NaKS (Pnma), point defect Vac_S / r2SCAN with HSE06 band edges (remark: further charges may be stable) / E(1+/2+) - E_VBM 1.37 eV / E_CBM - E(1+/2+) 2.25 eV / E(0/1+) - E_VBM 2.67 eV / E_CBM - E(0/1+) 0.94 eV
SrBa2SeO6 (Fm-3m), point defect Vac_O / HSE06 (remark: further charges may be stable) / E(1+/2+) - E_VBM 2.35 eV / E_CBM - E(1+/2+) 2.21 eV / E(0/1+) - E_VBM 2.36 eV / E_CBM - E(0/1+) 2.20 eV
TiGe2O6 (C2/c), point defect Vac_O / HSE06 / E(0/2+) - E_VBM 3.29 eV / E_CBM - E(0/2+) 1.84 eV / E(1-/0) - E_VBM 3.93 eV / E_CBM - E(1-/0) 1.19 eV
tin(IV) selenite (P2_1/c), point defect N_O, site 4e at 0.35 0.65 0.58 / HSE06 / E(2+/3+) - E_VBM 0.81 eV / E_CBM - E(2+/3+) 4.14 eV / E(1+/2+) - E_VBM 1.32 eV / E_CBM - E(1+/2+) 3.63 eV / E(0/1+) - E_VBM 1.63 eV / E_CBM - E(0/1+) 3.32 eV
YLa3O6 (R-3), point defect Cl_O, site 18f at 0.03 0.21 0.41 / r2SCAN with HSE06 band edges / E(0/1+) - E_VBM 4.77 eV / E_CBM - E(0/1+) 0.61 eV
Wadsley–Roth VNb9O25, point defect Va_Nb, site 8g at 0.12 0.68 0.99 / HSE06 (remark: By its imaginary polar vibration the perfect crystal would distort at 0 K, and these numbers are for the undistorted form) / E(1-/2+) - E_VBM 1.46 eV / E_CBM - E(1-/2+) 2.05 eV / E(5-/1-) - E_VBM 2.18 eV / E_CBM - E(5-/1-) 1.33 eV
CdMgSi2As4 (I-4), point defect Vac_Cd / HSE06 / E(2-/1-) - E_VBM 0.65 eV / E_CBM - E(2-/1-) 1.23 eV
monoclinic ZrO2 (P21/c), N on O's site next to a vacancy of O / HSE06 (remark: the host may rearrange around N_O–v_O(+7); N_O–v_O(+7) may not be converged; N_O–v_O(+6) may not be converged) / E(6+/7+) - E_VBM 0.64 eV / E_CBM - E(6+/7+) 4.57 eV
SnMgP2 (I-42d), point defect O_P / HSE06 / E(0/1+) - E_VBM 0.73 eV / E_CBM - E(0/1+) 1.36 eV / E(1-/0) - E_VBM 1.23 eV / E_CBM - E(1-/0) 0.87 eV
AgRb2As3Se6 (P2_1/c), point defect Vac_As, site 4e at 0.39 0.16 0.51 / r2SCAN+rVV10 with HSE06 band edges (remark: further charges may be stable) / E(1-/1+) - E_VBM 0.86 eV / E_CBM - E(1-/1+) 1.28 eV / E(3-/1-) - E_VBM 1.41 eV / E_CBM - E(3-/1-) 0.73 eV
SrZrO3 (Pnma), Cl on O's site, site 4c at 0.48 0.25 0.57 / r2SCAN with HSE06 band edges (remark: further charges may be stable) / E(0/1+) - E_VBM 5.30 eV / E_CBM - E(0/1+) 0.01 eV
ZnSiAsP (I212121), As vacancy / HSE06 / E(0/1+) - E_VBM 0.68 eV / E_CBM - E(0/1+) 1.14 eV / E(1-/0) - E_VBM 0.86 eV / E_CBM - E(1-/0) 0.96 eV
HgBeTe2 (I-42d), Be vacancy / r2SCAN+rVV10 with HSE06 band edges (remark: further charges may be stable) / E(0/2+) - E_VBM 0.08 eV / E_CBM - E(0/2+) 1.83 eV / E(1-/0) - E_VBM 0.20 eV / E_CBM - E(1-/0) 1.71 eV / E(2-/1-) - E_VBM 0.33 eV / E_CBM - E(2-/1-) 1.58 eV
zirconium tungsten phosphate (Pbcn), point defect Tb_Zr / r2SCAN with HSE06 band edges (remark: further charges may be stable; 4f levels left out) / E(1-/0) - E_VBM 1.62 eV / E_CBM - E(1-/0) 3.65 eV
orthorhombic TiLa2O5, point defect H_i / r2SCAN with HSE06 band edges / E(1-/1+) - E_VBM 3.32 eV / E_CBM - E(1-/1+) 1.81 eV
Ti3Ca2O8 (C2/m), point defect Ti_i / DD-RSH-CAM / E(3+/4+) - E_VBM 3.90 eV / E_CBM - E(3+/4+) 1.95 eV
strontium selenate (P2_1/c), point defect F_O, site 4e at 0.33 0.61 0.02 / DD-RSH-CAM / E(1-/1+) - E_VBM 4.74 eV / E_CBM - E(1-/1+) 3.91 eV
amorphous Si2N2O, Si on N's site, mean over sites / HSE06 (remark: this method failed its lab check in oxides; a learned potential made the glass) / E(1-/1+) - E_VBM 1.91 eV / E_CBM - E(1-/1+) 2.77 eV
Hf2Pd2AlSb (I-42d), Sn on Sb's site / HSE06 / E(1-/0) - E_VBM 0.05 eV / E_CBM - E(1-/0) 0.64 eV
indium monosulfide (R3m), point defect Cl_S, site 3a at 0 0 0.29 / HSE06 (remark: further charges may be stable) / E(1-/1+) - E_VBM 1.62 eV / E_CBM - E(1-/1+) 0.04 eV
CdMg3Te4 (P-43m), point defect Al_Mg / HSE06 (remark: further charges may be stable) / E(1-/1+) - E_VBM 2.65 eV / E_CBM - E(1-/1+) 0.11 eV
a-Al0.5N0.5, point defect O_N, mean over sites / r2SCAN (remark: the same calculation in HSE06 failed its lab check in oxides; a learned potential made the glass) / E(0/1+) - E_VBM 2.29 eV / E(1-/0) - E_VBM 2.32 eV / E(1-/1+) - E_VBM 2.30 eV
tetragonal lanthanum oxyfluoride (P4/nmm), point defect C_O / HSE06 / E(2+/4+) - E_VBM 2.80 eV / E_CBM - E(2+/4+) 3.56 eV / E(1+/2+) - E_VBM 2.99 eV / E_CBM - E(1+/2+) 3.37 eV / E(2-/1-) - E_VBM 3.88 eV / E_CBM - E(2-/1-) 2.49 eV
SnAlCuSe4 (I-4), point defect Vac_Sn / HSE06 (remark: further charges may be stable) / E(2-/0) - E_VBM 1.49 eV / E_CBM - E(2-/0) 0.09 eV
amorphous WO3, S on O's site, mean over sites / HSE06 (remark: this method failed its lab check; a learned potential made the glass) / E(1+/2+) - E_VBM 2.87 eV / E_CBM - E(1+/2+) 0.89 eV / E(0/1+) - E_VBM 1.88 eV / E_CBM - E(0/1+) 1.88 eV / E(0/2+) - E_VBM 2.38 eV / E_CBM - E(0/2+) 1.39 eV
Cs3Pr2PmS6 (C2/m), Mn on Pm's site / DD-RSH-CAM (remark: 4f levels left out) / E(0/3+) - E_VBM 0.78 eV / E_CBM - E(0/3+) 2.93 eV / E(1-/0) - E_VBM 0.79 eV / E_CBM - E(1-/0) 2.92 eV
Ga3AlN4 (P-43m), Si on Al's site / r2SCAN with HSE06 band edges / E(0/1+) - E_VBM 3.59 eV / E_CBM - E(0/1+) 0.04 eV
zinc-blende GaAs (F-43m), Be on Ga's site next to a vacancy of As / HSE06 (remark: the host may rearrange around Be_Ga–v_As(-2)) / E(2-/0) - E_VBM 1.13 eV / E_CBM - E(2-/0) 0.22 eV
Al3InAs4 (P-43m), point defect As_Al / HSE06 / E(1+/2+) - E_VBM 0.63 eV / E_CBM - E(1+/2+) 1.55 eV / E(0/1+) - E_VBM 1.03 eV / E_CBM - E(0/1+) 1.14 eV / E(1-/0) - E_VBM 2.08 eV / E_CBM - E(1-/0) 0.10 eV
LaV2O6(IO3) (Pbcm), O vacancy, site 4d at 0.48 1.0 0.25 / HSE06 / E(1+/2+) - E_VBM 1.85 eV / E_CBM - E(1+/2+) 2.10 eV / E(0/1+) - E_VBM 1.91 eV / E_CBM - E(0/1+) 2.04 eV / E(1-/0) - E_VBM 3.25 eV / E_CBM - E(1-/0) 0.71 eV
Pb2ZrTiO6 (R3m), interstitial Ni / HSE06 (remark: further charges may be stable) / E(3+/4+) - E_VBM 0.31 eV / E_CBM - E(3+/4+) 3.58 eV / E(2+/3+) - E_VBM 0.98 eV / E_CBM - E(2+/3+) 2.91 eV / E(1+/2+) - E_VBM 2.10 eV / E_CBM - E(1+/2+) 1.79 eV
δ′-strontium metasilicate (P2_1/c), point defect Si_i / HSE06 (remark: further charges may be stable) / E(2+/4+) - E_VBM 2.90 eV / E_CBM - E(2+/4+) 3.61 eV / E(0/2+) - E_VBM 4.45 eV / E_CBM - E(0/2+) 2.06 eV / E(2-/0) - E_VBM 4.83 eV / E_CBM - E(2-/0) 1.68 eV